Computed values

Q: What does DFT (r2SCAN) give for BeZnTe₂ [P4̄m2] (remark: signs depend on the cell's orientation)?
A: The SHG coefficient d31 is -23.1 pm/V.

Q: What does DFT (r2SCAN) give for SnZnSrSe₄ [Ama2] (remark: signs depend on the cell's orientation)?
A: The SHG coefficient d32 is -29.2 pm/V, the SHG coefficient d31 is 26.6 pm/V and the SHG coefficient d33 is -4.01 pm/V.

Task: estimate the DFT (r2SCAN) result for Ca2LaNbO6 [R3] (remark: signs depend on the cell's orientation).
Answer: SHG coefficient d33 -7.57 pm/V, SHG coefficient d22 2.60 pm/V, SHG coefficient d11 -1.81 pm/V and SHG coefficient d31 -0.63 pm/V

Task: estimate the DFT (r2SCAN) result for SeS [C2] (remark: signs depend on the cell's orientation).
Answer: SHG coefficient d14 24.8 pm/V, SHG coefficient d22 11.5 pm/V, SHG coefficient d16 -5.89 pm/V and SHG coefficient d23 4.44 pm/V

Task: estimate the DFT (r2SCAN) result for Bi₂Ba₅O₁₀ [Cc] (remark: signs depend on the cell's orientation).
Answer: SHG coefficient d11 7.40 pm/V, SHG coefficient d32 -6.94 pm/V, SHG coefficient d31 5.95 pm/V, SHG coefficient d13 -3.37 pm/V, SHG coefficient d12 1.43 pm/V and SHG coefficient d33 -0.13 pm/V

Task: estimate the DFT (r2SCAN) result for rhombohedral β-CuSCN (remark: signs depend on the cell's orientation).
Answer: SHG coefficient d33 -31.0 pm/V, SHG coefficient d31 6.94 pm/V and SHG coefficient d22 -5.54 pm/V

Q: What does DFT (r2SCAN) give for La₂SrSe₄ [I4̄2d] (remark: signs depend on the cell's orientation)?
A: The SHG coefficient d14 is 7.54 pm/V.